Computed values

Q: What does HSE06 with spin–orbit coupling give for holes in Na3H5Se4O16 (space group P-1) (remark: The holes are so heavy that they may hop rather than move in bands, which the calculation assumes)?
A: The 900 K Seebeck coefficient when doped to 1e+18 carriers per cubic centimeter is 883 uV/K, the 900 K Seebeck coefficient when doped to 1e+19 carriers per cubic centimeter is 685 uV/K, the 900 K Seebeck coefficient when doped to 1e+20 carriers per cubic centimeter is 486 uV/K and the 900 K Seebeck coefficient when doped to 1e+21 carriers per cubic centimeter is 288 uV/K.

Q: What does r2SCAN with spin–orbit coupling give for holes in the valence band of MoCr₂Si₆ (space group C222) (remark: The undoped crystal's own electrons and holes change the coefficient by 10 μV/K or more up to 10¹⁹ per cm³ at 600 K and up to 10²⁰ at 900 K, and the second set's often at heavier doping and lower temperature too. Those values hang on the gap, and on giving electrons and holes the same relaxation time. HSE06 gives these bands a gap of 1.10 eV)?
A: The 900 K Seebeck coefficient when doped to 1e+18 carriers per cubic centimeter is 88 uV/K, the 900 K Seebeck coefficient when doped to 1e+19 carriers per cubic centimeter is 144 uV/K, the 900 K Seebeck coefficient when doped to 1e+20 carriers per cubic centimeter is 302 uV/K and the 900 K Seebeck coefficient when doped to 1e+21 carriers per cubic centimeter is 174 uV/K.

Q: What does HSE06 with spin–orbit coupling give for conduction electrons in BaMg₂Se₃ (space group Immm)?
A: The 900 K Seebeck coefficient when doped to 1e+18 carriers per cubic centimeter is -527 uV/K, the 900 K Seebeck coefficient when doped to 1e+19 carriers per cubic centimeter is -331 uV/K and the 900 K Seebeck coefficient when doped to 1e+20 carriers per cubic centimeter is -152 uV/K.

Task: estimate the HSE06 with spin–orbit coupling result for electrons in GeAs2O7 (space group P-1).
Answer: 900 K Seebeck coefficient when doped to 1e+18 carriers per cubic centimeter -531 uV/K, 900 K Seebeck coefficient when doped to 1e+19 carriers per cubic centimeter -334 uV/K and 900 K Seebeck coefficient when doped to 1e+20 carriers per cubic centimeter -153 uV/K

Q: What does r2SCAN with spin–orbit coupling give for conduction electrons in ordered K₁.₅Na₀.₅SO₄ (space group P3̄m1)?
A: The 900 K Seebeck coefficient when doped to 1e+18 carriers per cubic centimeter is -551 uV/K, the 900 K Seebeck coefficient when doped to 1e+19 carriers per cubic centimeter is -354 uV/K and the 900 K Seebeck coefficient when doped to 1e+20 carriers per cubic centimeter is -170 uV/K.

Q: What does r2SCAN with spin–orbit coupling give for electrons in Cu3VTe2S2 (space group Cmm2) (remark: The undoped crystal's own electrons and holes change the coefficient by 10 μV/K or more up to 10¹⁸ per cm³ at 600 K and up to 10²⁰ at 900 K, and the second set's often at heavier doping and lower temperature too. Those values, of which some even have their sign reversed, hang on the gap, and on giving electrons and holes the same relaxation time. r2SCAN usually makes a gap too narrow)?
A: The 900 K Seebeck coefficient when doped to 1e+18 carriers per cubic centimeter is 279 uV/K, the 900 K Seebeck coefficient when doped to 1e+19 carriers per cubic centimeter is -17 uV/K, the 900 K Seebeck coefficient when doped to 1e+20 carriers per cubic centimeter is -418 uV/K and the 900 K Seebeck coefficient when doped to 1e+21 carriers per cubic centimeter is -245 uV/K.

Task: estimate the r2SCAN with spin–orbit coupling result for holes in the valence band of PrOBr (praseodymium oxybromide) (space group P4/nmm).
Answer: 900 K Seebeck coefficient when doped to 1e+18 carriers per cubic centimeter 794 uV/K, 900 K Seebeck coefficient when doped to 1e+19 carriers per cubic centimeter 596 uV/K, 900 K Seebeck coefficient when doped to 1e+20 carriers per cubic centimeter 398 uV/K and 900 K Seebeck coefficient when doped to 1e+21 carriers per cubic centimeter 207 uV/K

Task: estimate the r2SCAN with spin–orbit coupling result for holes in the valence band of Ba₂MgBi₂ (space group Ibam) (remark: The undoped crystal's own electrons and holes change the coefficient by 10 μV/K or more up to 10¹⁸ per cm³ at 600 K and up to 10¹⁹ at 900 K, and the second set's often at heavier doping and lower temperature too. Those values hang on the gap, and on giving electrons and holes the same relaxation time. r2SCAN usually makes a gap too narrow. HSE06 gives these bands a gap of 0.51 eV).
Answer: 900 K Seebeck coefficient when doped to 1e+18 carriers per cubic centimeter 14 uV/K, 900 K Seebeck coefficient when doped to 1e+19 carriers per cubic centimeter 190 uV/K, 900 K Seebeck coefficient when doped to 1e+20 carriers per cubic centimeter 238 uV/K and 900 K Seebeck coefficient when doped to 1e+21 carriers per cubic centimeter 86 uV/K

Q: What does r2SCAN with spin–orbit coupling give for conduction electrons in Ba₃YB₉O₁₈ (space group P6₃/m)?
A: The 900 K Seebeck coefficient when doped to 1e+18 carriers per cubic centimeter is -547 uV/K, the 900 K Seebeck coefficient when doped to 1e+19 carriers per cubic centimeter is -350 uV/K and the 900 K Seebeck coefficient when doped to 1e+20 carriers per cubic centimeter is -161 uV/K.

Task: estimate the HSE06 with spin–orbit coupling result for conduction electrons in TeO₂ (tellurium dioxide) (space group Fdd2).
Answer: 900 K Seebeck coefficient when doped to 1e+18 carriers per cubic centimeter -638 uV/K, 900 K Seebeck coefficient when doped to 1e+19 carriers per cubic centimeter -441 uV/K, 900 K Seebeck coefficient when doped to 1e+20 carriers per cubic centimeter -258 uV/K and 900 K Seebeck coefficient when doped to 1e+21 carriers per cubic centimeter -141 uV/K

Task: estimate the r2SCAN with spin–orbit coupling result for conduction electrons in Cs₂LiPO₄ (space group Cmc2₁).
Answer: 900 K Seebeck coefficient when doped to 1e+18 carriers per cubic centimeter -534 uV/K, 900 K Seebeck coefficient when doped to 1e+19 carriers per cubic centimeter -337 uV/K and 900 K Seebeck coefficient when doped to 1e+20 carriers per cubic centimeter -156 uV/K

Q: What does HSE06 with spin–orbit coupling give for electrons in AuSn2As3 (space group Cc)?
A: The 900 K Seebeck coefficient when doped to 1e+18 carriers per cubic centimeter is -47 uV/K, the 900 K Seebeck coefficient when doped to 1e+19 carriers per cubic centimeter is -53 uV/K, the 900 K Seebeck coefficient when doped to 1e+20 carriers per cubic centimeter is -96 uV/K and the 900 K Seebeck coefficient when doped to 1e+21 carriers per cubic centimeter is -66 uV/K.

Task: estimate the r2SCAN with spin–orbit coupling result for conduction electrons in palmierite-type strontium orthovanadate.
Answer: 900 K Seebeck coefficient when doped to 1e+18 carriers per cubic centimeter -810 uV/K, 900 K Seebeck coefficient when doped to 1e+19 carriers per cubic centimeter -612 uV/K, 900 K Seebeck coefficient when doped to 1e+20 carriers per cubic centimeter -414 uV/K and 900 K Seebeck coefficient when doped to 1e+21 carriers per cubic centimeter -217 uV/K

Task: estimate the r2SCAN with spin–orbit coupling result for conduction electrons in In₂Se₃ (indium(III) selenide) (space group Cc).
Answer: 900 K Seebeck coefficient when doped to 1e+18 carriers per cubic centimeter -402 uV/K, 900 K Seebeck coefficient when doped to 1e+19 carriers per cubic centimeter -215 uV/K and 900 K Seebeck coefficient when doped to 1e+20 carriers per cubic centimeter -81 uV/K

Q: What does r2SCAN with spin–orbit coupling give for holes in Ag4HgGe2S7 (space group Cc) (remark: The undoped crystal's own electrons and holes change the coefficient by 10 μV/K or more up to 10¹⁹ per cm³ at 900 K, and the second set's often at heavier doping and lower temperature too. Those values, of which some even have their sign reversed, hang on the gap, and on giving electrons and holes the same relaxation time. r2SCAN usually makes a gap too narrow. HSE06 gives these bands a gap of 1.62 eV)?
A: The 900 K Seebeck coefficient when doped to 1e+18 carriers per cubic centimeter is -6 uV/K, the 900 K Seebeck coefficient when doped to 1e+19 carriers per cubic centimeter is 494 uV/K, the 900 K Seebeck coefficient when doped to 1e+20 carriers per cubic centimeter is 312 uV/K and the 900 K Seebeck coefficient when doped to 1e+21 carriers per cubic centimeter is 122 uV/K.

Q: What does r2SCAN with spin–orbit coupling give for conduction electrons in Cs₂SnI₆ (cesium tin(IV) iodide) (space group Fm3̄m) (remark: The undoped crystal's own electrons and holes change the coefficient by 10 μV/K or more up to 10¹⁸ per cm³ at 300 K, up to 10¹⁹ at 600 K and up to 10¹⁹ at 900 K, and the second set's often at heavier doping and lower temperature too. Those values hang on the gap, and on giving electrons and holes the same relaxation time. r2SCAN usually makes a gap too narrow. HSE06 gives these bands a gap of 0.64 eV)?
A: The 900 K Seebeck coefficient when doped to 1e+18 carriers per cubic centimeter is -100 uV/K, the 900 K Seebeck coefficient when doped to 1e+19 carriers per cubic centimeter is -124 uV/K and the 900 K Seebeck coefficient when doped to 1e+20 carriers per cubic centimeter is -117 uV/K.

Task: estimate the r2SCAN with spin–orbit coupling result for holes in CaRh2O4 (space group Pnma) (remark: The undoped crystal's own electrons and holes change the coefficient by 10 μV/K or more up to 10¹⁹ per cm³ at 900 K, and the second set's often at heavier doping and lower temperature too. Those values, of which some even have their sign reversed, hang on the gap, and on giving electrons and holes the same relaxation time. r2SCAN usually makes a gap too narrow. HSE06 gives these bands a gap of 2.76 eV; The holes are so heavy that they may hop rather than move in bands, which the calculation assumes).
Answer: 900 K Seebeck coefficient when doped to 1e+18 carriers per cubic centimeter -139 uV/K, 900 K Seebeck coefficient when doped to 1e+19 carriers per cubic centimeter 628 uV/K, 900 K Seebeck coefficient when doped to 1e+20 carriers per cubic centimeter 461 uV/K and 900 K Seebeck coefficient when doped to 1e+21 carriers per cubic centimeter 262 uV/K

Q: What does r2SCAN+U with spin–orbit coupling give for conduction electrons in orthorhombic perovskite yttrium cobaltite?
A: The 900 K Seebeck coefficient when doped to 1e+18 carriers per cubic centimeter is -814 uV/K, the 900 K Seebeck coefficient when doped to 1e+19 carriers per cubic centimeter is -616 uV/K, the 900 K Seebeck coefficient when doped to 1e+20 carriers per cubic centimeter is -418 uV/K and the 900 K Seebeck coefficient when doped to 1e+21 carriers per cubic centimeter is -224 uV/K.

Q: What does HSE06 with spin–orbit coupling give for conduction electrons in ilmenite-type zinc metatitanate?
A: The 900 K Seebeck coefficient when doped to 1e+18 carriers per cubic centimeter is -870 uV/K, the 900 K Seebeck coefficient when doped to 1e+19 carriers per cubic centimeter is -671 uV/K, the 900 K Seebeck coefficient when doped to 1e+20 carriers per cubic centimeter is -473 uV/K and the 900 K Seebeck coefficient when doped to 1e+21 carriers per cubic centimeter is -273 uV/K.

Task: estimate the r2SCAN with spin–orbit coupling result for electrons in LaAgO2 (space group R-3m).
Answer: 900 K Seebeck coefficient when doped to 1e+18 carriers per cubic centimeter -710 uV/K, 900 K Seebeck coefficient when doped to 1e+19 carriers per cubic centimeter -512 uV/K, 900 K Seebeck coefficient when doped to 1e+20 carriers per cubic centimeter -322 uV/K and 900 K Seebeck coefficient when doped to 1e+21 carriers per cubic centimeter -159 uV/K

Task: estimate the r2SCAN with spin–orbit coupling result for holes in the valence band of tetragonal potassium hexachlorostannate (space group P4/mnc).
Answer: 900 K Seebeck coefficient when doped to 1e+18 carriers per cubic centimeter 835 uV/K, 900 K Seebeck coefficient when doped to 1e+19 carriers per cubic centimeter 636 uV/K, 900 K Seebeck coefficient when doped to 1e+20 carriers per cubic centimeter 438 uV/K and 900 K Seebeck coefficient when doped to 1e+21 carriers per cubic centimeter 243 uV/K

Task: estimate the r2SCAN with spin–orbit coupling result for holes in Mg2Al2Te2S3 (space group P-3m1).
Answer: 900 K Seebeck coefficient when doped to 1e+18 carriers per cubic centimeter 564 uV/K, 900 K Seebeck coefficient when doped to 1e+19 carriers per cubic centimeter 367 uV/K, 900 K Seebeck coefficient when doped to 1e+20 carriers per cubic centimeter 182 uV/K and 900 K Seebeck coefficient when doped to 1e+21 carriers per cubic centimeter 68 uV/K

Q: What does HSE06 with spin–orbit coupling give for holes in Bi2O2Se (space group I4/mmm)?
A: The 900 K Seebeck coefficient when doped to 1e+18 carriers per cubic centimeter is 195 uV/K, the 900 K Seebeck coefficient when doped to 1e+19 carriers per cubic centimeter is 560 uV/K, the 900 K Seebeck coefficient when doped to 1e+20 carriers per cubic centimeter is 379 uV/K and the 900 K Seebeck coefficient when doped to 1e+21 carriers per cubic centimeter is 197 uV/K.

Q: What does r2SCAN with spin–orbit coupling give for electrons in delafossite AgScO2 (space group R-3m)?
A: The 900 K Seebeck coefficient when doped to 1e+18 carriers per cubic centimeter is -618 uV/K, the 900 K Seebeck coefficient when doped to 1e+19 carriers per cubic centimeter is -420 uV/K, the 900 K Seebeck coefficient when doped to 1e+20 carriers per cubic centimeter is -231 uV/K and the 900 K Seebeck coefficient when doped to 1e+21 carriers per cubic centimeter is -109 uV/K.

Task: estimate the HSE06 with spin–orbit coupling result for holes in the valence band of RhSbSe (space group P2₁3).
Answer: 900 K Seebeck coefficient when doped to 1e+18 carriers per cubic centimeter 658 uV/K, 900 K Seebeck coefficient when doped to 1e+19 carriers per cubic centimeter 505 uV/K, 900 K Seebeck coefficient when doped to 1e+20 carriers per cubic centimeter 311 uV/K and 900 K Seebeck coefficient when doped to 1e+21 carriers per cubic centimeter 134 uV/K

Q: What does HSE06 with spin–orbit coupling give for electrons in In2TeSe4 (space group I4/m)?
A: The 900 K Seebeck coefficient when doped to 1e+18 carriers per cubic centimeter is -579 uV/K, the 900 K Seebeck coefficient when doped to 1e+19 carriers per cubic centimeter is -382 uV/K, the 900 K Seebeck coefficient when doped to 1e+20 carriers per cubic centimeter is -199 uV/K and the 900 K Seebeck coefficient when doped to 1e+21 carriers per cubic centimeter is -90 uV/K.

Task: estimate the HSE06 with spin–orbit coupling result for conduction electrons in RbIn₃Cr₂O₈(OH)₆ (space group R3̄m) (remark: The electrons are so heavy that they may hop rather than move in bands, which the calculation assumes).
Answer: 900 K Seebeck coefficient when doped to 1e+18 carriers per cubic centimeter -837 uV/K, 900 K Seebeck coefficient when doped to 1e+19 carriers per cubic centimeter -638 uV/K, 900 K Seebeck coefficient when doped to 1e+20 carriers per cubic centimeter -440 uV/K and 900 K Seebeck coefficient when doped to 1e+21 carriers per cubic centimeter -240 uV/K

Task: estimate the r2SCAN with spin–orbit coupling result for conduction electrons in ordered ZnTe₀.₈S₀.₂ (space group Imm2).
Answer: 900 K Seebeck coefficient when doped to 1e+18 carriers per cubic centimeter -412 uV/K, 900 K Seebeck coefficient when doped to 1e+19 carriers per cubic centimeter -227 uV/K and 900 K Seebeck coefficient when doped to 1e+20 carriers per cubic centimeter -115 uV/K

Q: What does r2SCAN with spin–orbit coupling give for conduction electrons in Sc₂SiO₅ (scandium oxyorthosilicate) (space group I4₁/amd)?
A: The 900 K Seebeck coefficient when doped to 1e+18 carriers per cubic centimeter is -611 uV/K, the 900 K Seebeck coefficient when doped to 1e+19 carriers per cubic centimeter is -413 uV/K, the 900 K Seebeck coefficient when doped to 1e+20 carriers per cubic centimeter is -222 uV/K and the 900 K Seebeck coefficient when doped to 1e+21 carriers per cubic centimeter is -75 uV/K.

Q: What does HSE06 with spin–orbit coupling give for conduction electrons in Ge₃AsP₂ (space group C2/m)?
A: The 900 K Seebeck coefficient when doped to 1e+18 carriers per cubic centimeter is -684 uV/K, the 900 K Seebeck coefficient when doped to 1e+19 carriers per cubic centimeter is -516 uV/K and the 900 K Seebeck coefficient when doped to 1e+20 carriers per cubic centimeter is -325 uV/K.